Calculated properties

TiTaNbN₃ (Pmm2, orthorhombic) by DFT (PBEsol) → unit cell volume 123.5 Å³, number of atoms in the cell 12, volume per atom 10.29 Å³
Hf₄TiVN₄ (Cm, monoclinic) by DFT (PBEsol) → unit-cell volume 251.0 Å³, number of atoms in the cell 20
Ti₂Al (I4/mcm, tetragonal) by rev-vdW-DF2 → conventional cell volume 202.9 Å³, number of formula units Z 4
Tl₃Ge (P6₃/mmc, hexagonal) by DFT (PBEsol) → cell volume 207.1 Å³, number of atoms in the cell 8, volume per atom 25.89 Å³
Cd3Zn2Te3Se2 (Cm) by HSE06 hybrid DFT → unit cell volume 600.5 Å³, number of formula units Z 2
BaNi₃O₄ (Cmmm, orthorhombic) by DFT (PBEsol) (remark: not the ground state) → volume of the conventional unit cell 228.5 Å³, number of atoms in the cell 16
Hf3ZrTe5Se3 (Cm) by r2SCAN+D3(BJ) → unit cell volume 697.6 Å³, number of formula units Z 2, volume per atom 29.07 Å³
rocksaline MgMoN₂ by rev-vdW-DF2 → cell volume 77.31 Å³, number of atoms in the cell 8